Within r2SCAN, Al2As4Ga5P3 (R3m) is found to have a unit cell volume (hexagonal axes, Z = 3) of 911.3 Å³ and a volume per atom of 21.70 Å³.
O2V(R) was studied in PBE, where its volume of the conventional unit cell (Z = 2) equals 59.79 Å³ and its volume per atom equals 9.965 Å³.
Within r2SCAN, Mg4ScY (F-43m) is found to have a volume of the conventional unit cell (Z = 4) of 594.0 Å³.
CuNi2 (I4/mmm) was studied in PBEsol, where its cell volume V (6 atoms) equals 76.40 Å³.
Rh3Ti5 (P4/mmm) was studied in vdW-DF2, where its unit cell volume (8 atoms) equals 129.8 Å³.
Within PBEsol, As2Pd (C2/c) is found to have a unit cell volume (12 atoms) of 231.8 Å³ and a volume per atom of 19.32 Å³.
C14H10ClNO2 (Cc) was studied in r²SCAN+rVV10, where its unit cell volume equals 1170 Å³ and its number of formula units Z equals 4.
CSbZr2 (P63/mmc) was studied in PBEsol, where its cell volume equals 139.9 Å³, its number of atoms in the cell equals 8 and its volume per atom equals 17.49 Å³.
Ag2LiRbSe2 (C2/m) was studied in PBEsol, where its cell volume V equals 363.6 Å³ and its number of formula units Z equals 2.
Within PBEsol, Rb3Sr (Pm-3m) is found to have a unit cell volume of 301.1 Å³ and a number of atoms in the cell of 4.
CaH2O4Si (Fdd2) was studied in r²SCAN+rVV10, where its volume of the conventional unit cell equals 614.4 Å³ and its number of atoms in the cell equals 64.
AuNi3SbSn2 (P1) was studied in HISS, where its unit cell volume equals 118.5 Å³, its number of formula units Z equals 1 and its volume per atom equals 16.93 Å³.